r2SCAN+U+rVV10 run on CsTlNiI4 (P21/m) finished: principal EFG component Vzz at the Cs site = 3.02 ×10²¹ V/m², electric field gradient asymmetry η at the cesium nucleus = 0.51, Cs NQCC (absolute value) = 0.250 MHz, frequency of the uppermost Cs NQR line = 0.052 MHz, principal EFG component Vzz at the Tl site = -5.92 ×10²¹ V/m², electric field gradient asymmetry η at the thallium nucleus = 0.80
r²SCAN run on Co₉Si (R-3m, #166) finished: magnetic moment = 1.6 μB/atom
r2SCAN+rVV10 with HSE06 band edges run on K2NiF4-type CdCl₄Rb₂, H interstitial defect (Hᵢ), at the chemical potential limit most favorable to the defect finished: formation energy in the +1 charge state with the Fermi level at the valence band maximum = -0.93 eV, formation energy in the -1 charge state with the Fermi level at the valence band maximum = 5.47 eV
r²SCAN run on Bi₂Ge₂O₇(001) surface (C2/m, #12), terminated by a half-occupied layer of Bi over 3 O finished: vertical relaxation of surface bismuth (negative towards the centre of the slab) = -0.29 Å